First-principles data

monoclinic CdZn3SO3 in Pm, #6
functional: PET-OMat-S (machine-learned potential)
conventional cell volume: 125.1 Å³
number of atoms in the cell: 8
volume per atom: 15.63 Å³

monoclinic ZrTiSe2Te2 in P2/m, #10
functional: HSE06+D3(BJ)
conventional cell volume: 145.9 Å³
number of formula units Z: 1
volume per atom: 24.31 Å³

tetragonal LuAu2 in I4/mmm, #139
functional: PET-OMat (a learned potential that was trained on PBE), at its own relaxed structure and not DFT's
conventional cell volume: 120.4 Å³
number of formula units Z: 2

tetragonal CaZn2Si2 in I4/mmm, #139
functional: r²SCAN+rVV10
conventional cell volume (10 atoms): 177.1 Å³

orthorhombic AlGa3Sb2As2 in Amm2, #38
functional: HSE06
remark: doubtful: two programs disagree under PBEsol
conventional cell volume: 436.6 Å³
number of formula units Z: 2

tetragonal CsHgF2 in I-4m2, #119
functional: r²SCAN
conventional cell volume (48 atoms): 1298 Å³
volume per atom: 27.05 Å³

HfSnO4 in P21/c
functional: PBEsol
conventional cell volume (12 atoms): 148.4 Å³

Na3PTe4 in Pmn21
functional: HSE06
conventional cell volume (16 atoms): 534.7 Å³

monoclinic Gd2ZrO5 in P21/c, #14
functional: r²SCAN
conventional cell volume (Z = 4): 443.2 Å³

trigonal Sr4Th8Sn3Bi4Sb5 in P3m1, #156
functional: r²SCAN+rVV10
conventional cell volume: 829.4 Å³
number of atoms in the cell: 24

monoclinic K2HgAuCl6 in C2/m, #12
functional: r²SCAN+rVV10
conventional cell volume: 555.4 Å³
number of atoms in the cell: 20

trigonal MgAs2O6 in P-31m, #162
functional: r²SCAN
conventional cell volume: 89.46 Å³
number of formula units Z: 1
volume per atom: 9.940 Å³

hexagonal NaAgSe in P63/mmc, #194
functional: r²SCAN
conventional cell volume (6 atoms): 132.7 Å³
volume per atom: 22.12 Å³

Be5ZnO6 in Cm
functional: PBE+D3(BJ)
conventional cell volume (Z = 2): 183.4 Å³
volume per atom: 7.641 Å³

cubic Fe3Al2Si3O12 in Ia-3d, #230
functional: HSE06
conventional cell volume (160 atoms): 1533 Å³
volume per atom: 9.580 Å³

monoclinic Ga2Al(AsO4)3 in C2, #5
functional: HSE06
conventional cell volume (Z = 2): 604.8 Å³